Simulation summary

r²SCAN + spin-orbit coupling run on Sc₂Te₃ [P2₁/m] (remark: The undoped crystal's own electrons and holes change the coefficient by 10 μV/K or more up to 10¹⁸ per cm³ at 300 K, up to 10¹⁹ at 600 K and up to 10²⁰ at 900 K, and the second set's often at heavier doping and lower temperature too. Those values hang on the gap, and on giving electrons and holes the same relaxation time. r2SCAN usually makes a gap too narrow. HSE06 gives these bands a gap of 0.56 eV) finished: σ/τ (no doping, third principal direction, T = 300 K) = 0.020 ×10¹⁸ per Ω m s, σ/τ (no doping, third principal direction, T = 600 K) = 0.55 ×10¹⁸ per Ω m s, σ/τ (no doping, third principal direction, T = 900 K) = 2.1 ×10¹⁸ per Ω m s
r²SCAN + spin-orbit coupling run on LaAgSb2 [P4/nmm] (remark: The undoped crystal's own electrons and holes change the coefficient by 10 μV/K or more up to 10²¹ per cm³ at 300 K, up to 10²¹ at 600 K and up to 10²¹ at 900 K, and the second set's often at heavier doping and lower temperature too. Those values, of which some even have their sign reversed, hang on the overlap, and on giving electrons and holes the same relaxation time. r2SCAN can close a real gap) finished: ratio of electrical conductivity to relaxation time at 300 K without doping = 340 ×10¹⁸ per Ω m s, ratio of electrical conductivity to relaxation time at 600 K without doping = 330 ×10¹⁸ per Ω m s, ratio of electrical conductivity to relaxation time at 900 K without doping = 330 ×10¹⁸ per Ω m s
HSE06 + spin-orbit coupling run on SrGaSn [P63/mmc] finished: ratio of a-axis electrical conductivity to relaxation time at 300 K without doping = 58 ×10¹⁸ per Ω m s, ratio of a-axis electrical conductivity to relaxation time at 600 K without doping = 59 ×10¹⁸ per Ω m s, ratio of a-axis electrical conductivity to relaxation time at 900 K without doping = 60 ×10¹⁸ per Ω m s, intrinsic electrical conductivity in the c direction divided by the relaxation time at 300 K = 120 ×10¹⁸ per Ω m s, intrinsic electrical conductivity in the c direction divided by the relaxation time at 600 K = 130 ×10¹⁸ per Ω m s, intrinsic electrical conductivity in the c direction divided by the relaxation time at 900 K = 120 ×10¹⁸ per Ω m s
r²SCAN + spin-orbit coupling run on TaAlPtO₆ [P4₂nm] finished: ratio of electrical conductivity to relaxation time at 900 K without doping = 0.0010 ×10¹⁸ per Ω m s
HSE06 + spin-orbit coupling run on AgYOTe [P4/nmm] finished: ratio of electrical conductivity to relaxation time at 900 K without doping = 4.6e-05 ×10¹⁸ per Ω m s
HSE06 + spin-orbit coupling run on Hg₄Te₂SeS [I4̄2m] finished: ratio of a-axis electrical conductivity to relaxation time at 300 K without doping = 0.53 ×10¹⁸ per Ω m s, ratio of a-axis electrical conductivity to relaxation time at 600 K without doping = 1.6 ×10¹⁸ per Ω m s, ratio of a-axis electrical conductivity to relaxation time at 900 K without doping = 2.9 ×10¹⁸ per Ω m s, intrinsic electrical conductivity in the c direction divided by the relaxation time at 300 K = 0.48 ×10¹⁸ per Ω m s, intrinsic electrical conductivity in the c direction divided by the relaxation time at 600 K = 1.4 ×10¹⁸ per Ω m s, intrinsic electrical conductivity in the c direction divided by the relaxation time at 900 K = 2.6 ×10¹⁸ per Ω m s
HSE06 + spin-orbit coupling run on AuTe2Cl [Cmcm] finished: ratio of a-axis electrical conductivity to relaxation time at 300 K without doping = 45 ×10¹⁸ per Ω m s, ratio of a-axis electrical conductivity to relaxation time at 600 K without doping = 50 ×10¹⁸ per Ω m s, ratio of a-axis electrical conductivity to relaxation time at 900 K without doping = 59 ×10¹⁸ per Ω m s
r²SCAN + spin-orbit coupling run on AgAsSe₃F₆ [C2/m] finished: intrinsic electrical conductivity in the most conductive direction divided by the relaxation time at 900 K = 7.6e-05 ×10¹⁸ per Ω m s, σ_2/τ (undoped, 900 K) = 4.1e-05 ×10¹⁸ per Ω m s, σ/τ (no doping, third principal direction, T = 900 K) = 4e-05 ×10¹⁸ per Ω m s
r²SCAN + spin-orbit coupling run on HgGaSbTe [R3m] (remark: The undoped crystal's own electrons and holes change the coefficient by 10 μV/K or more up to 10¹⁸ per cm³ at 300 K, up to 10¹⁹ at 600 K and up to 10²⁰ at 900 K, and the second set's often at heavier doping and lower temperature too. Those values, of which some even have their sign reversed, hang on the gap, and on giving electrons and holes the same relaxation time. r2SCAN can close a real gap. HSE06 gives these bands a gap of 0.01 eV) finished: ratio of electrical conductivity to relaxation time at 300 K without doping = 0.42 ×10¹⁸ per Ω m s, ratio of electrical conductivity to relaxation time at 600 K without doping = 1.3 ×10¹⁸ per Ω m s, ratio of electrical conductivity to relaxation time at 900 K without doping = 2.8 ×10¹⁸ per Ω m s
r²SCAN + spin-orbit coupling run on RhSbP [P21/c] (remark: The undoped crystal's own electrons and holes change the coefficient by 10 μV/K or more up to 10¹⁸ per cm³ at 600 K and up to 10¹⁹ at 900 K, and the second set's often at heavier doping and lower temperature too. Those values hang on the gap, and on giving electrons and holes the same relaxation time. r2SCAN usually makes a gap too narrow. HSE06 gives these bands a gap of 0.71 eV) finished: intrinsic electrical conductivity in the most conductive direction divided by the relaxation time at 300 K = 0.00028 ×10¹⁸ per Ω m s, intrinsic electrical conductivity in the most conductive direction divided by the relaxation time at 600 K = 0.14 ×10¹⁸ per Ω m s, intrinsic electrical conductivity in the most conductive direction divided by the relaxation time at 900 K = 1.4 ×10¹⁸ per Ω m s, σ_2/τ (undoped, 300 K) = 0.00017 ×10¹⁸ per Ω m s, σ_2/τ (undoped, 600 K) = 0.080 ×10¹⁸ per Ω m s, σ_2/τ (undoped, 900 K) = 0.83 ×10¹⁸ per Ω m s
r²SCAN + spin-orbit coupling run on La3BiO4Se3 [Amm2] finished: ratio of a-axis electrical conductivity to relaxation time at 900 K without doping = 0.0011 ×10¹⁸ per Ω m s, intrinsic σ/τ along b at 900 K = 0.0013 ×10¹⁸ per Ω m s, intrinsic electrical conductivity in the c direction divided by the relaxation time at 900 K = 0.00015 ×10¹⁸ per Ω m s
r²SCAN + spin-orbit coupling run on GeO [Pmn21] finished: ratio of a-axis electrical conductivity to relaxation time at 600 K without doping = 4.2e-05 ×10¹⁸ per Ω m s, ratio of a-axis electrical conductivity to relaxation time at 900 K without doping = 0.0045 ×10¹⁸ per Ω m s, intrinsic σ/τ along b at 600 K = 4e-05 ×10¹⁸ per Ω m s, intrinsic σ/τ along b at 900 K = 0.0042 ×10¹⁸ per Ω m s, intrinsic electrical conductivity in the c direction divided by the relaxation time at 600 K = 6e-05 ×10¹⁸ per Ω m s, intrinsic electrical conductivity in the c direction divided by the relaxation time at 900 K = 0.0065 ×10¹⁸ per Ω m s
HSE06 + spin-orbit coupling run on Bi₃SbS₆ [P2₁/m] finished: intrinsic electrical conductivity in the most conductive direction divided by the relaxation time at 600 K = 0.00016 ×10¹⁸ per Ω m s, intrinsic electrical conductivity in the most conductive direction divided by the relaxation time at 900 K = 0.012 ×10¹⁸ per Ω m s, σ_2/τ (undoped, 600 K) = 8.8e-05 ×10¹⁸ per Ω m s, σ_2/τ (undoped, 900 K) = 0.0059 ×10¹⁸ per Ω m s, σ/τ (no doping, third principal direction, T = 600 K) = 2.6e-05 ×10¹⁸ per Ω m s, σ/τ (no doping, third principal direction, T = 900 K) = 0.0019 ×10¹⁸ per Ω m s
HSE06 + spin-orbit coupling run on Sn₃S₄ [R3̄m] finished: ratio of electrical conductivity to relaxation time at 300 K without doping = 110 ×10¹⁸ per Ω m s, ratio of electrical conductivity to relaxation time at 600 K without doping = 120 ×10¹⁸ per Ω m s, ratio of electrical conductivity to relaxation time at 900 K without doping = 120 ×10¹⁸ per Ω m s